{"compound": "CuMg2InSe4", "space_group": "Cm", "system": "holes", "method": "HSE06 + SOC", "maximum PF/τ at 300 K [×10¹⁰ W/(m K² s)]": 10, "maximum PF/τ at 600 K [×10¹⁰ W/(m K² s)]": 24, "maximum PF/τ at 900 K [×10¹⁰ W/(m K² s)]": 37}
{"compound": "La3Ga5SnO14", "space_group": "P321", "system": "holes", "method": "HSE06 + SOC", "maximum PF/τ at 300 K [×10¹⁰ W/(m K² s)]": 14, "maximum PF/τ at 600 K [×10¹⁰ W/(m K² s)]": 17, "maximum PF/τ at 900 K [×10¹⁰ W/(m K² s)]": 16}
{"compound": "Ba₃SiO", "space_group": "Pnma, no. 62", "system": "electron transport", "method": "HSE06 + SOC", "maximum PF/τ at 300 K [×10¹⁰ W/(m K² s)]": 4.6, "maximum PF/τ at 600 K [×10¹⁰ W/(m K² s)]": 15, "maximum PF/τ at 900 K [×10¹⁰ W/(m K² s)]": 27}
{"compound": "γ-zirconium phosphate (Zr(H₂PO₄)(PO₄)·2H₂O)", "system": "electron transport", "method": "r2SCAN + SOC", "remark": "The electrons are so heavy that they may hop rather than move in bands, which the calculation assumes", "maximum PF/τ at 300 K [×10¹⁰ W/(m K² s)]": 7.1, "maximum PF/τ at 600 K [×10¹⁰ W/(m K² s)]": 13, "maximum PF/τ at 900 K [×10¹⁰ W/(m K² s)]": 15}
{"compound": "WCaBa₂N₄", "space_group": "Fddd, no. 70", "system": "p-type carriers", "method": "HSE06 + SOC", "maximum PF/τ at 300 K [×10¹⁰ W/(m K² s)]": 9.4, "maximum PF/τ at 600 K [×10¹⁰ W/(m K² s)]": 18, "maximum PF/τ at 900 K [×10¹⁰ W/(m K² s)]": 21}
{"compound": "ZnH2C4O4", "space_group": "C2/c", "system": "electrons", "method": "r2SCAN + SOC", "maximum PF/τ at 300 K [×10¹⁰ W/(m K² s)]": 9.2, "maximum PF/τ at 600 K [×10¹⁰ W/(m K² s)]": 14, "maximum PF/τ at 900 K [×10¹⁰ W/(m K² s)]": 15}
{"compound": "Cs₃As₂Cl₉", "space_group": "P3̄m1, no. 164", "system": "electron transport", "method": "HSE06 + SOC", "maximum PF/τ at 300 K [×10¹⁰ W/(m K² s)]": 15, "maximum PF/τ at 600 K [×10¹⁰ W/(m K² s)]": 27, "maximum PF/τ at 900 K [×10¹⁰ W/(m K² s)]": 33}
{"compound": "In2F3", "space_group": "C2/m", "system": "electrons", "method": "r2SCAN + SOC", "maximum PF/τ at 300 K [×10¹⁰ W/(m K² s)]": 3.6, "maximum PF/τ at 600 K [×10¹⁰ W/(m K² s)]": 10, "maximum PF/τ at 900 K [×10¹⁰ W/(m K² s)]": 19}
{"compound": "Zn₃MgSe₄", "space_group": "P4̄3m, no. 215", "system": "p-type carriers", "method": "HSE06 + SOC", "highest power factor normalised by the relaxation time at 600 K with a Seebeck coefficient of magnitude no less than 100 microvolts per K [×10¹⁰ W/(m K² s)]": 25}
{"compound": "In₂ZnCu₂S₅", "space_group": "Cm, no. 8", "system": "p-type carriers", "method": "HSE06 + SOC", "maximum PF/τ at 300 K [×10¹⁰ W/(m K² s)]": 6.8, "maximum PF/τ at 600 K [×10¹⁰ W/(m K² s)]": 13, "maximum PF/τ at 900 K [×10¹⁰ W/(m K² s)]": 24}
{"compound": "Ag₃AsS₄", "space_group": "P4̄3n, no. 218", "system": "electron transport", "method": "r2SCAN + SOC", "remark": "The undoped crystal's own electrons and holes change the coefficient by 10 μV/K or more up to 10¹⁸ per cm³ at 900 K, and the second set's often at heavier doping and lower temperature too. Those values hang on the gap, and on giving electrons and holes the same relaxation time. r2SCAN usually makes a gap too narrow. HSE06 gives these bands a gap of 1.38 eV", "highest power factor normalised by the relaxation time at 300 K with a Seebeck coefficient of magnitude no less than 100 microvolts per K [×10¹⁰ W/(m K² s)]": 1.9, "highest power factor normalised by the relaxation time at 600 K with a Seebeck coefficient of magnitude no less than 100 microvolts per K [×10¹⁰ W/(m K² s)]": 5.4}
{"compound": "TaBaO₂N", "space_group": "P4/mmm, no. 123", "system": "electron transport", "method": "HSE06 + SOC", "maximum PF/τ at 300 K [×10¹⁰ W/(m K² s)]": 11, "maximum PF/τ at 600 K [×10¹⁰ W/(m K² s)]": 37, "maximum PF/τ at 900 K [×10¹⁰ W/(m K² s)]": 72}
{"compound": "TlLiHPO₃", "space_group": "C2, no. 5", "system": "p-type carriers", "method": "r2SCAN + SOC", "maximum PF/τ at 300 K [×10¹⁰ W/(m K² s)]": 25, "maximum PF/τ at 600 K [×10¹⁰ W/(m K² s)]": 40, "maximum PF/τ at 900 K [×10¹⁰ W/(m K² s)]": 45}
{"compound": "YGaTe3", "space_group": "Ama2", "system": "electrons", "method": "HSE06 + SOC", "highest power factor normalised by the relaxation time at 300 K with a Seebeck coefficient of magnitude no less than 100 microvolts per K [×10¹⁰ W/(m K² s)]": 2.8, "highest power factor normalised by the relaxation time at 600 K with a Seebeck coefficient of magnitude no less than 100 microvolts per K [×10¹⁰ W/(m K² s)]": 17}
{"compound": "YNaO₂", "space_group": "C2/c, no. 15", "system": "p-type carriers", "method": "r2SCAN + SOC", "maximum PF/τ at 300 K [×10¹⁰ W/(m K² s)]": 16, "maximum PF/τ at 600 K [×10¹⁰ W/(m K² s)]": 21, "maximum PF/τ at 900 K [×10¹⁰ W/(m K² s)]": 22}
{"compound": "2H-WSe₂", "system": "p-type carriers", "method": "r2SCAN + SOC", "remark": "The undoped crystal's own electrons and holes change the coefficient by 10 μV/K or more up to 10¹⁸ per cm³ at 900 K, and the second set's often at heavier doping and lower temperature too. Those values hang on the gap, and on giving electrons and holes the same relaxation time. r2SCAN usually makes a gap too narrow. HSE06 gives these bands a gap of 1.40 eV", "highest power factor normalised by the relaxation time at 300 K with a Seebeck coefficient of magnitude no less than 100 microvolts per K [×10¹⁰ W/(m K² s)]": 10}
{"compound": "GaPtCuO₄", "space_group": "Imma, no. 74", "system": "electron transport", "method": "HSE06 + SOC", "highest power factor normalised by the relaxation time at 300 K with a Seebeck coefficient of magnitude no less than 100 microvolts per K [×10¹⁰ W/(m K² s)]": 3.1}
{"compound": "sulvanite NbCu₃Te₄", "space_group": "P4̄3m, no. 215", "system": "p-type carriers", "method": "HSE06 + SOC", "maximum PF/τ at 300 K [×10¹⁰ W/(m K² s)]": 5.3, "maximum PF/τ at 600 K [×10¹⁰ W/(m K² s)]": 17, "maximum PF/τ at 900 K [×10¹⁰ W/(m K² s)]": 31}
{"compound": "Sn₂TeS₆", "space_group": "P3̄1m, no. 162", "system": "electron transport", "method": "r2SCAN + SOC", "remark": "The undoped crystal's own electrons and holes change the coefficient by 10 μV/K or more up to 10¹⁸ per cm³ at 900 K, and the second set's often at heavier doping and lower temperature too. Those values hang on the gap, and on giving electrons and holes the same relaxation time. r2SCAN usually makes a gap too narrow. HSE06 gives these bands a gap of 1.36 eV", "maximum PF/τ at 300 K [×10¹⁰ W/(m K² s)]": 19, "maximum PF/τ at 600 K [×10¹⁰ W/(m K² s)]": 51, "maximum PF/τ at 900 K [×10¹⁰ W/(m K² s)]": 76}
{"compound": "CdAg₄Si₂S₇", "space_group": "Cc, no. 9", "system": "electron transport", "method": "r2SCAN + SOC", "maximum PF/τ at 300 K [×10¹⁰ W/(m K² s)]": 2.0, "maximum PF/τ at 600 K [×10¹⁰ W/(m K² s)]": 5.4, "maximum PF/τ at 900 K [×10¹⁰ W/(m K² s)]": 9.3}
{"compound": "C16H14K2N6O5", "space_group": "C2", "system": "holes", "method": "r2SCAN + SOC", "remark": "The holes are so heavy that they may hop rather than move in bands, which the calculation assumes", "maximum PF/τ at 300 K [×10¹⁰ W/(m K² s)]": 4.1, "maximum PF/τ at 600 K [×10¹⁰ W/(m K² s)]": 4.8, "maximum PF/τ at 900 K [×10¹⁰ W/(m K² s)]": 4.4}
{"compound": "C₄H₇ClN₂Na₂O₄S", "space_group": "Imma, no. 74", "system": "electron transport", "method": "r2SCAN + SOC", "maximum PF/τ at 300 K [×10¹⁰ W/(m K² s)]": 7.2, "maximum PF/τ at 600 K [×10¹⁰ W/(m K² s)]": 12, "maximum PF/τ at 900 K [×10¹⁰ W/(m K² s)]": 14}
{"compound": "MgCdTe2", "space_group": "Cm", "system": "electrons", "method": "HSE06 + SOC", "maximum PF/τ at 300 K [×10¹⁰ W/(m K² s)]": 1.6, "maximum PF/τ at 600 K [×10¹⁰ W/(m K² s)]": 4.2, "maximum PF/τ at 900 K [×10¹⁰ W/(m K² s)]": 7.7}
{"compound": "MgZnSe2", "space_group": "Cm", "system": "holes", "method": "HSE06 + SOC", "maximum PF/τ at 300 K [×10¹⁰ W/(m K² s)]": 8.2, "maximum PF/τ at 600 K [×10¹⁰ W/(m K² s)]": 24, "maximum PF/τ at 900 K [×10¹⁰ W/(m K² s)]": 43}
{"compound": "Cs₂MgFeC₆N₆", "space_group": "Fm3̄m, no. 225", "system": "p-type carriers", "method": "r2SCAN + SOC", "maximum PF/τ at 300 K [×10¹⁰ W/(m K² s)]": 19, "maximum PF/τ at 600 K [×10¹⁰ W/(m K² s)]": 25, "maximum PF/τ at 900 K [×10¹⁰ W/(m K² s)]": 24}
{"compound": "YOF", "space_group": "P2₁/c, no. 14", "system": "electron transport", "method": "r2SCAN + SOC", "highest power factor normalised by the relaxation time at 600 K with a Seebeck coefficient of magnitude no less than 100 microvolts per K [×10¹⁰ W/(m K² s)]": 8.8}
{"compound": "Ga₃In₂As₃S₃", "space_group": "Pmm2, no. 25", "system": "electron transport", "method": "r2SCAN + SOC", "maximum PF/τ at 300 K [×10¹⁰ W/(m K² s)]": 1.8, "maximum PF/τ at 600 K [×10¹⁰ W/(m K² s)]": 7.2, "maximum PF/τ at 900 K [×10¹⁰ W/(m K² s)]": 17}
{"compound": "Bi₂AsS₂", "space_group": "C2/m, no. 12", "system": "p-type carriers", "method": "r2SCAN + SOC", "remark": "The undoped crystal's own electrons and holes change the coefficient by 10 μV/K or more up to 10¹⁹ per cm³ at 300 K, up to 10¹⁹ at 600 K and up to 10²⁰ at 900 K, and the second set's often at heavier doping and lower temperature too. Those values, of which some even have their sign reversed, hang on the gap, and on giving electrons and holes the same relaxation time. r2SCAN usually makes a gap too narrow. HSE06 gives these bands a gap of 0.12 eV", "maximum PF/τ at 300 K [×10¹⁰ W/(m K² s)]": 3.0, "maximum PF/τ at 600 K [×10¹⁰ W/(m K² s)]": 5.1, "maximum PF/τ at 900 K [×10¹⁰ W/(m K² s)]": 8.7}
{"compound": "CaAl2Si2-type BaMg2As2", "space_group": "P-3m1", "system": "electrons", "method": "r2SCAN + SOC", "maximum PF/τ at 300 K [×10¹⁰ W/(m K² s)]": 15, "maximum PF/τ at 600 K [×10¹⁰ W/(m K² s)]": 40, "maximum PF/τ at 900 K [×10¹⁰ W/(m K² s)]": 67}
{"compound": "AgSn2As3", "space_group": "Cc", "system": "electrons", "method": "r2SCAN + SOC", "remark": "The undoped crystal's own electrons and holes change the coefficient by 10 μV/K or more up to 10¹⁹ per cm³ at 300 K, up to 10²⁰ at 600 K and up to 10²⁰ at 900 K, and the second set's often at heavier doping and lower temperature too. Those values, of which some even have their sign reversed, hang on the overlap, and on giving electrons and holes the same relaxation time. r2SCAN can close a real gap. HSE06 gives these bands a gap of 0.04 eV", "maximum PF/τ at 300 K [×10¹⁰ W/(m K² s)]": 7.7, "maximum PF/τ at 600 K [×10¹⁰ W/(m K² s)]": 26, "maximum PF/τ at 900 K [×10¹⁰ W/(m K² s)]": 48}
{"compound": "Ga₂Ca₃N₄", "space_group": "C2/c, no. 15", "system": "p-type carriers", "method": "r2SCAN + SOC", "maximum PF/τ at 300 K [×10¹⁰ W/(m K² s)]": 5.0, "maximum PF/τ at 600 K [×10¹⁰ W/(m K² s)]": 18, "maximum PF/τ at 900 K [×10¹⁰ W/(m K² s)]": 30}
{"compound": "Hf₂ON₂", "space_group": "I4/mmm, no. 139", "system": "p-type carriers", "method": "HSE06 + SOC", "maximum PF/τ at 300 K [×10¹⁰ W/(m K² s)]": 48, "maximum PF/τ at 600 K [×10¹⁰ W/(m K² s)]": 92, "maximum PF/τ at 900 K [×10¹⁰ W/(m K² s)]": 130}